Calculated properties

Compound	Space group	Theory	Remark	Result
Hg7In32MoSe24	P1	r²SCAN+rVV10	-	volume of the conventional unit cell 1770 Å³; number of formula units Z 1
Pd$_{2}$ScO$_{4}$	I4$_{1}$/a	DFT (r2SCAN)	-	volume of the conventional unit cell 303.8 Å³; number of formula units Z 4
CaIn2PbBr6	R3	SevenNet-0 (machine-learned potential)	-	volume of the conventional unit cell (hexagonal axes) 1129 Å³; number of atoms in the cell 30
MgScPt	Cmcm	BEEF-vdW	-	volume of the conventional unit cell 229.7 Å³; number of formula units Z 4; volume per atom 19.14 Å³
lithium aluminum selenide (LiAlSe₂)	I-42d	r²SCAN+rVV10	-	volume of the conventional unit cell 365.9 Å³; number of atoms in the cell 16
Ti6NbAl5	Cmmm	SevenNet-l3i5 (machine-learned potential)	doubtful: it relaxed to a cell whose proportions differ from the given one's by over 8%	volume of the conventional unit cell (24 atoms) 398.1 Å³
ScAgTe2	P-421m	DFT (r2SCAN)	-	volume of the conventional unit cell 215.3 Å³; number of atoms in the cell 8
hexagonal ZnS	-	PET-OMat-S (machine-learned potential)	-	volume of the conventional unit cell 80.90 Å³; number of formula units Z 2
Cd2SnSiAs4	Ama2	DFT (r2SCAN)	-	volume of the conventional unit cell 840.4 Å³; number of formula units Z 4; volume per atom 26.26 Å³
tetragonal Mo$_{2}$B	-	DFT (r2SCAN)	-	volume of the conventional unit cell 146.2 Å³; number of formula units Z 4; volume per atom 12.18 Å³
Al$_{2}$SbAs	P$\bar{4}$m2	RPBE	-	volume of the conventional unit cell 109.4 Å³; number of formula units Z 1
Mg$_{3}$W$_{2}$Mo$_{3}$N$_{10}$	R3m	DFT (r2SCAN)	-	volume of the conventional unit cell (hexagonal axes) 518.4 Å³; number of formula units Z 3; volume per atom 9.600 Å³
HfZrO4	Pc	PET-OMat-S (machine-learned potential)	-	volume of the conventional unit cell 137.0 Å³; number of atoms in the cell 12
C	I4/mmm	optB88-vdW	-	volume of the conventional unit cell (4 atoms) 29.15 Å³; volume per atom 7.288 Å³
Cu$_{12}$InGaSn$_{2}$	P$\bar{6}$m2	DFT (PBEsol)	-	volume of the conventional unit cell 213.6 Å³; number of formula units Z 1
H-phase Ti$_{2}$AlC	-	DFT (PBEsol)	-	volume of the conventional unit cell 109.0 Å³; number of atoms in the cell 8
Rb$_{2}$MnO$_{3}$	C2/c	PBE+U	-	volume of the conventional unit cell (24 atoms) 441.6 Å³; volume per atom 18.40 Å³
Zr3Sn	Pm-3m	DFT (PBEsol)	-	volume of the conventional unit cell 85.87 Å³; number of formula units Z 1
beta-Na$_{2}$S$_{2}$	-	r²SCAN0	-	volume of the conventional unit cell 175.2 Å³; number of atoms in the cell 8
wurtzite HgSe	-	DFT (LDA)	-	volume of the conventional unit cell 112.6 Å³; number of atoms in the cell 4
ordered Cs$_{0.5}$Rb$_{0.5}$NaSe$_{0.25}$S$_{0.75}$	I4mm	DFT (r2SCAN)	-	volume of the conventional unit cell (24 atoms) 717.6 Å³
MgZnS2	Pmc21	DFT (PBEsol)	-	volume of the conventional unit cell 167.0 Å³; number of formula units Z 2
NaICl$_{6}$	R$\bar{3}$	r²SCAN+rVV10	-	volume of the conventional unit cell (hexagonal axes) 641.0 Å³; number of formula units Z 3
InBN$_{2}$	P$\bar{4}$m2	DFT (PBEsol)	-	volume of the conventional unit cell (4 atoms) 39.50 Å³